First-principles data

At the MACE-MPA-0 (machine-learned potential) level, CsRb5O2Br2 [I4/mmm] shows a conventional cell volume of 704.7 Å³, a number of formula units Z of 2 and a volume per atom of 35.23 Å³.

At the PET-OMat-S (machine-learned potential) level, orthorhombic RuTa5 [Cmmm, No. 65] shows a conventional cell volume of 208.8 Å³ and a number of formula units Z of 2.

According to PET-OMAD-S (machine-learned potential), tetragonal SnSi3 [P-4m2, No. 115] has a conventional cell volume (4 atoms) of 92.77 Å³ and a volume per atom of 23.19 Å³.

According to optB86b-vdW, tetragonal ZnRu2W [P4/mmm, No. 123] has a conventional cell volume of 56.53 Å³ and a number of formula units Z of 1.

At the r2SCAN+D3(BJ) level, cubic Y4ZnMgO8 [F-43m, No. 216] shows a conventional cell volume of 791.3 Å³ and a number of formula units Z of 4.

At the DFT (PBEsol) level, tetragonal Tl2SbBi [I-42d, No. 122] shows a conventional cell volume (16 atoms) of 615.7 Å³.

According to DFT (PBEsol), rhombohedral RbCs2SbF6 [R3, No. 146] has a conventional cell volume (hexagonal axes) of 663.5 Å³ and a number of formula units Z of 3.

At the hybrid DFT (HSE06) level, hexagonal AgLaAs [P6_3/mmc, No. 194] shows a conventional cell volume (Z = 2) of 143.0 Å³.